Simulation summary

| crystal | symmetry | method | result |
|---|---|---|---|
| Fe-Pt-Ni compound Fe2PtNi9 | P4/mmm | MACE-MPA-0 (machine-learned potential) | volume of the unit cell (Z = 1) 138.4 Å³; volume per atom 11.53 Å³ |
| ordered ZrPTe0.5Se0.5 | Imm2 | MACE-MPA-0 (machine-learned potential) | volume of the unit cell 249.5 Å³; number of atoms in the cell 12; volume per atom 20.79 Å³ |
| nickel iridium telluride (Ni4IrTe4) | Fm-3m | DFT-PBEsol | volume of the unit cell (72 atoms) 1447 Å³; volume per atom 20.10 Å³ |
| Mn4Zn5Ga | P4/m | DFT-r2SCAN | volume of the unit cell 283.2 Å³; number of formula units Z 2; volume per atom 14.16 Å³ |
| Cu-Co-Ni-Al compound CuCoNiAl3 | P3m1 | PET-OMat-S (machine-learned potential) | volume of the unit cell (Z = 1) 73.54 Å³ |
| hafnium chromium carbide (Hf3CrC3) | Cm | DFT-r2SCAN | volume of the unit cell 187.3 Å³; number of formula units Z 2 |
| LaAgOSe | P4/nmm | DFT-HSE06 | volume of the unit cell (Z = 2) 160.2 Å³ |
| barium cobalt silicide (BaCoSi2) | Pmmn | SevenNet-0 (machine-learned potential) | volume of the unit cell (Z = 2) 162.4 Å³ |